DFT results

Task: estimate the optB88-vdW result for Ir2Co3Ag (P3m1).
Answer: conventional cell volume 80.77 Å³ and number of atoms in the cell 6

Task: estimate the PET-MAD-S 1.6 (machine-learned potential) result for tetragonal Al2 Ru1 (I4/mmm).
Answer: volume of the unit cell 82.54 Å³ and number of formula units Z 2

Task: estimate the DFT (r2SCAN) result for trigonal N6 Nb2 Ti3 (P-3m1).
Answer: unit cell volume (Z = 1) 109.0 Å³

Task: estimate the DFT (r2SCAN) result for tetragonal Si1 V2 W1 (P4₂/mmc).
Answer: unit cell volume 108.2 Å³ and number of atoms in the cell 8

Q: What does PET-OMat-S (machine-learned potential) give for monoclinic Ge2 N4 Si1 (Cc)?
A: The volume of the conventional unit cell (28 atoms) is 307.7 Å³ and the volume per atom is 10.99 Å³.

Q: What does r2SCAN+rVV10 give for orthorhombic Al5 Co2 Ni1 Pt1 Ru1 (Amm2)?
A: The unit cell volume is 247.5 Å³ and the number of atoms in the cell is 20.

Task: estimate the DFT-LDA result for tetragonal Al1 Fe1 Ge1 (P4/nmm).
Answer: unit-cell volume 81.20 Å³ and number of formula units Z 2

Q: What does hybrid DFT (HSE06) give for hexagonal Ag1 Al1 Sr1 (P-62m)?
A: The conventional cell volume (9 atoms) is 228.2 Å³.

Task: estimate the DFT (r2SCAN) result for orthorhombic C1 Sb1 V3 (Cmcm).
Answer: cell volume 274.6 Å³ and number of atoms in the cell 20

Q: What does DFT (PBEsol) give for hexagonal As2 Co1 Zr6 (P-62m)?
A: The unit cell volume (9 atoms) is 168.7 Å³.

Task: estimate the DFT (r2SCAN) result for rhombohedral N3 P5 Sn4 (R3).
Answer: unit cell volume (hexagonal axes, 36 atoms) 611.8 Å³ and volume per atom 16.99 Å³

Task: estimate the HISS result for BaMgGa3 (I-4m2).
Answer: volume of the unit cell (10 atoms) 236.2 Å³ and volume per atom 23.62 Å³

Q: What does DFT (r2SCAN) give for La2Cd2PdO7 (C2)?
A: The volume of the unit cell is 323.8 Å³ and the number of atoms in the cell is 24.

Task: estimate the DFT (r2SCAN) result for orthorhombic F4 Mo1 O2 Tl2 (Ama2).
Answer: unit cell volume 605.5 Å³ and number of atoms in the cell 36

Task: estimate the DFT (r2SCAN) result for rhombohedral Fe15 Mn2 Sm2 (R-3m).
Answer: cell volume V (hexagonal axes) 809.4 Å³ and number of formula units Z 3

Q: What does r2SCAN0 give for orthorhombic Cr1 O3 Sr2 (Immm)?
A: The unit cell volume (Z = 2) is 176.0 Å³ and the volume per atom is 14.67 Å³.